With r²SCAN, we obtain for tetragonal Sc₄Ni₃Al₁₆ (#123) an elastic constant (C11) of 197 GPa, an elastic constant (C12) of 66.8 GPa, an elastic constant (C13) of 48.4 GPa, an elastic constant (C33) of 221 GPa, an elastic constant (C44) of 53.6 GPa and an elastic constant (C66) of 95.3 GPa.
With r²SCAN, we obtain for RhIn2 (P4/mmm) an elastic constant (C11) of 191 GPa, an elastic constant (C12) of 39.0 GPa, an elastic constant (C13) of 77.3 GPa, an elastic constant (C33) of 225 GPa, an elastic constant (C44) of 42.3 GPa and an elastic constant (C66) of 30.7 GPa.
With r²SCAN, we obtain for orthorhombic Sr₂Zn₃ (#63) an elastic constant (C11) of 35.4 GPa, an elastic constant (C12) of 24.3 GPa, an elastic constant (C13) of 25.8 GPa, an elastic constant (C22) of 38.2 GPa, an elastic constant (C23) of 28.7 GPa and an elastic constant (C33) of 52.7 GPa.
With r²SCAN, we obtain for tetragonal NbCoNiB₂ (#119) an elastic constant (C11) of 497 GPa, an elastic constant (C12) of 221 GPa, an elastic constant (C13) of 168 GPa, an elastic constant (C33) of 551 GPa, an elastic constant (C44) of 204 GPa and an elastic constant (C66) of 257 GPa.
Calculations on tetragonal Ta₄CoP (#97) with r²SCAN yield an elastic constant (C11) of 431 GPa, an elastic constant (C12) of 164 GPa, an elastic constant (C13) of 147 GPa, an elastic constant (C33) of 437 GPa, an elastic constant (C44) of 143 GPa and an elastic constant (C66) of 148 GPa.
Calculations on CaY3Mg8 (P3m1) with r²SCAN yield an elastic constant (C11) of 80.7 GPa, an elastic constant (C12) of 23.6 GPa, an elastic constant (C13) of 18.9 GPa, an elastic constant (C33) of 86.7 GPa, an elastic constant (C44) of 22.7 GPa and an elastic constant (C14) of 1.2 GPa.
Calculations on monoclinic La₄IrAu₂ (#12) with r²SCAN yield an elastic constant (C11) of 69.6 GPa, an elastic constant (C12) of 43.2 GPa, an elastic constant (C13) of 33.4 GPa, an elastic constant (C22) of 67.2 GPa, an elastic constant (C23) of 38.0 GPa and an elastic constant (C33) of 62.5 GPa.
With r²SCAN, we obtain for rhombohedral Y₂TiAl₃ (#166) an elastic constant (C11) of 162 GPa, an elastic constant (C12) of 36.8 GPa, an elastic constant (C13) of 41.6 GPa, an elastic constant (C33) of 176 GPa, an elastic constant (C44) of 64.0 GPa and an elastic constant (C14) of 5.8 GPa.
With r²SCAN, we obtain for monoclinic MgAl₆O₁₀ (#8) an elastic constant (C11) of 392 GPa, an elastic constant (C12) of 130 GPa, an elastic constant (C13) of 99.7 GPa, an elastic constant (C22) of 407 GPa, an elastic constant (C23) of 100 GPa and an elastic constant (C33) of 405 GPa.
With r²SCAN, we obtain for orthorhombic GdVB₄ (#55) an elastic constant (C11) of 490 GPa, an elastic constant (C12) of 63.5 GPa, an elastic constant (C13) of 106 GPa, an elastic constant (C22) of 492 GPa, an elastic constant (C23) of 110 GPa and an elastic constant (C33) of 348 GPa.
With r2SCAN+U, we obtain for monoclinic Ca₂InMoO₆ (#14) an elastic constant (C44) of 81.0 GPa, an elastic constant (C55) of 68.3 GPa, an elastic constant (C66) of 79.3 GPa, an elastic constant (C15) of -5.2 GPa, an elastic constant (C25) of 4.5 GPa and an elastic constant (C35) of -1.7 GPa.
With r²SCAN, we obtain for orthorhombic Y₂AgIn₃ (#25) an elastic constant (C44) of 43.0 GPa, an elastic constant (C55) of 45.0 GPa and an elastic constant (C66) of 45.9 GPa.
Calculations on orthorhombic Ag₅BiSe₄ (#71) with r²SCAN yield an elastic constant (C44) of 8.2 GPa, an elastic constant (C55) of 6.4 GPa and an elastic constant (C66) of 13.2 GPa.
With r²SCAN, we obtain for Ni7Ga3 (C2/m) an elastic constant (C44) of 118 GPa, an elastic constant (C55) of 57.5 GPa, an elastic constant (C66) of 111 GPa, an elastic constant (C15) of 24.2 GPa, an elastic constant (C25) of 16.1 GPa and an elastic constant (C35) of -37.7 GPa.
Calculations on Co2TaGa (Fm-3m) with r²SCAN yield an elastic constant (C11) of 311 GPa, an elastic constant (C12) of 173 GPa and an elastic constant (C44) of 143 GPa.
Calculations on orthorhombic NH₄F·NH₃ (#29) with r2SCAN+rVV10 yield an elastic constant (C44) of 8.3 GPa, an elastic constant (C55) of 7.3 GPa and an elastic constant (C66) of 8.2 GPa.